First-principles data

We ran r2SCAN+rVV10 on CsICl in No. 139 and found that its cell volume V (12 atoms) is 645.8 Å³ and its volume per atom is 53.82 Å³. We ran r2SCAN on SrLaAgSSe2 in Cmcm and found that its unit cell volume is 636.4 Å³ and its number of atoms in the cell is 24. We ran PBEsol on BaMgAl$_{3}$ in No. 22 (remark: doubtful: it relaxed to a cell whose proportions differ from the given one's by over 8%) and found that its volume of the conventional unit cell is 488.7 Å³, its number of formula units Z is 4 and its volume per atom is 24.43 Å³. We ran MACE-MPA-0 (machine-learned potential) on Cu in Fm-3m and found that its volume of the unit cell is 48.22 Å³ and its number of atoms in the cell is 4.